formula & symmetry & method & result \\
\hline
CuAsS2 & R-3 & r2SCAN & Bader volume averaged over Cu sites 15.3 Å³; Bader volume averaged over As sites 20.7 Å³; Bader volume averaged over S sites 24.7 Å³ \\
Ca3UP4 & P2/c, monoclinic & r2SCAN & Bader volume averaged over Ca sites 13.9 Å³; Bader volume averaged over U sites 19.3 Å³; Bader volume averaged over P sites 32.5 Å³ \\
orthorhombic FrHgPo & Immm & r2SCAN+rVV10 & Bader volume averaged over Fr sites 44.0 Å³; Bader volume averaged over Hg sites 33.9 Å³; Bader volume averaged over Po sites 53.1 Å³ \\
cubic ZrTiCu$_2$ & Fm-3m & r2SCAN & Bader volume averaged over Zr sites 14.9 Å³; Bader volume averaged over Ti sites 12.2 Å³; Bader volume averaged over Cu sites 18.4 Å³ \\
monoclinic RbLuFeS$_3$ & P2$_1$/m & r2SCAN+rVV10 & Bader volume averaged over Rb sites 27.0 Å³; Bader volume averaged over Lu sites 13.6 Å³; Bader volume averaged over Fe sites 12.1 Å³; Bader volume averaged over S sites 31.0 Å³ \\
tetragonal Sc$_5$Rh$_2$PdIn$_2$ & P4/mbm & r2SCAN & Bader volume averaged over Sc sites 12.0 Å³; Bader volume averaged over Rh sites 25.7 Å³; Bader volume averaged over Pd sites 30.2 Å³; Bader volume averaged over In sites 30.2 Å³ \\
CsCd2Cl5 & Cmcm & r2SCAN+rVV10 & Bader volume averaged over Cs sites 34.4 Å³; Bader volume averaged over Cd sites 16.4 Å³; Bader volume averaged over Cl sites 30.1 Å³ \\
tetragonal BaSrSnBr$_6$ & P4$_2$nm & r2SCAN+rVV10 & Bader volume averaged over Ba sites 28.6 Å³; Bader volume averaged over Sr sites 19.8 Å³; Bader volume averaged over Sn sites 23.8 Å³; Bader volume averaged over Br sites 45.0 Å³ \\
tetragonal MgAg$_2$Bi & P4/mmm & r2SCAN & Bader volume averaged over Mg sites 6.6 Å³; Bader volume averaged over Ag sites 24.7 Å³; Bader volume averaged over Bi sites 29.1 Å³ \\
Cu10Mn2Fe3Sn5S20 & I222 & r2SCAN & Bader volume averaged over Cu sites 13.8 Å³; Bader volume averaged over Mn sites 13.8 Å³; Bader volume averaged over Fe sites 13.1 Å³; Bader volume averaged over Sn sites 18.8 Å³; Bader volume averaged over S sites 24.9 Å³ \\
Ca2C2At & C2/c & r2SCAN & Bader volume averaged over Ca sites 14.5 Å³; Bader volume averaged over C sites 18.8 Å³; Bader volume averaged over At sites 50.5 Å³ \\
orthorhombic Th$_2$Fe$_2$In & Cmmm & r2SCAN & Bader volume averaged over Th sites 25.2 Å³; Bader volume averaged over Fe sites 17.7 Å³; Bader volume averaged over In sites 30.3 Å³ \\
Ag2GeTe3 & Cc & r2SCAN+rVV10 & Bader volume averaged over Ag sites 24.9 Å³; Bader volume averaged over Ge sites 21.2 Å³; Bader volume averaged over Te sites 37.4 Å³ \\
Sc2Hf5Zr5 & C2/m & r2SCAN & Bader volume averaged over Sc sites 13.4 Å³; Bader volume averaged over Hf sites 26.4 Å³; Bader volume averaged over Zr sites 23.6 Å³ \\
monoclinic C$_{16}$H$_{12}$N$_2$O$_5$Pb & C2/c & r2SCAN+rVV10 & Bader volume averaged over N sites 13.8 Å³; Bader volume averaged over H sites 6.7 Å³; Bader volume averaged over Pb sites 22.7 Å³; Bader volume averaged over C sites 9.5 Å³; Bader volume averaged over O sites 15.9 Å³ \\
rhombohedral FeSn$_3$(PO$_4$)$_6$ & R3 & r2SCAN+U & Bader volume averaged over Fe sites 7.4 Å³; Bader volume averaged over Sn sites 9.3 Å³; Bader volume averaged over P sites 2.8 Å³; Bader volume averaged over O sites 16.6 Å³ \\
tetragonal EuIr$_2$Si$_2$ & I4/mmm & r2SCAN & Bader volume averaged over Eu sites 17.3 Å³; Bader volume averaged over Ir sites 21.6 Å³; Bader volume averaged over Si sites 12.5 Å³ \\
hexagonal Ti$_5$Co & P6$_3$/mmc & r2SCAN & Bader volume averaged over Ti sites 14.7 Å³; Bader volume averaged over Co sites 21.9 Å³ \\
orthorhombic C$_6$H$_5$IO & P2$_1$2$_1$2$_1$ & r2SCAN+rVV10 & Bader volume averaged over C sites 10.9 Å³; Bader volume averaged over H sites 5.7 Å³; Bader volume averaged over O sites 15.6 Å³; Bader volume averaged over I sites 46.8 Å³ \\
rhombohedral Li$_2$SeCl$_6$ & R-3 & r2SCAN+rVV10 & Bader volume averaged over Li sites 3.5 Å³; Bader volume averaged over Se sites 13.4 Å³; Bader volume averaged over Cl sites 28.9 Å³ \\
monoclinic NbIn & P2$_1$/m & r2SCAN & Bader volume averaged over Nb sites 18.4 Å³; Bader volume averaged over In sites 20.9 Å³ \\
monoclinic Y$_{10}$Ta$_4$O$_{25}$ & Pm & r2SCAN & Bader volume averaged over Y sites 12.5 Å³; Bader volume averaged over Ta sites 9.1 Å³; Bader volume averaged over O sites 13.9 Å³ \\
Sn2(SO4)3 & P-1 & r2SCAN & Bader volume averaged over Sn sites 16.0 Å³; Bader volume averaged over S sites 3.5 Å³; Bader volume averaged over O sites 15.3 Å³ \\
tetragonal Ba$_4$Ag$_2$Zn & I4/mmm & r2SCAN & Bader volume averaged over Ba sites 35.3 Å³; Bader volume averaged over Ag sites 43.3 Å³; Bader volume averaged over Zn sites 42.6 Å³ \\
Ti3AgN & Pm-3m, cubic & r2SCAN & Bader volume averaged over Ti sites 10.9 Å³; Bader volume averaged over Ag sites 26.2 Å³; Bader volume averaged over N sites 11.8 Å³ \\
trigonal MgZrPd$_2$Zn$_2$ & P-3m1 & r2SCAN & Bader volume averaged over Mg sites 5.8 Å³; Bader volume averaged over Zr sites 15.2 Å³; Bader volume averaged over Pd sites 23.3 Å³; Bader volume averaged over Zn sites 15.9 Å³ \\
trigonal MgHgZnF$_6$ & P-31c & r2SCAN & Bader volume averaged over Mg sites 4.4 Å³; Bader volume averaged over Hg sites 18.3 Å³; Bader volume averaged over Zn sites 8.5 Å³; Bader volume averaged over F sites 14.2 Å³ \\
BiB3S6 & P1 & r2SCAN & Bader volume averaged over Bi sites 25.5 Å³; Bader volume averaged over B sites 3.8 Å³; Bader volume averaged over S sites 23.0 Å³ \\
monoclinic AuSeCl$_7$ & P2$_1$/c & r2SCAN+rVV10 & Bader volume averaged over Au sites 20.4 Å³; Bader volume averaged over Se sites 14.6 Å³; Bader volume averaged over Cl sites 29.1 Å³ \\
orthorhombic CrCmO$_3$ & Pnma & r2SCAN+U & Bader volume averaged over Cr sites 7.4 Å³; mean Bader volume per curium atom 16.1 Å³; Bader volume averaged over O sites 11.3 Å³ \\
Ta2InC & P63/mmc & r2SCAN & Bader volume averaged over Ta sites 14.5 Å³; Bader volume averaged over In sites 21.9 Å³; Bader volume averaged over C sites 11.2 Å³ \\
tetragonal TlCu$_4$S$_3$ & P4/mmm & r2SCAN & Bader volume averaged over Tl sites 27.9 Å³; Bader volume averaged over Cu sites 12.2 Å³; Bader volume averaged over S sites 21.1 Å³ \\